First-principles data

Q: What does BEEF-vdW give for Sc4P2Se3 [C2/m]?
A: The cell volume V is 417.2 Å³ and the number of atoms in the cell is 18.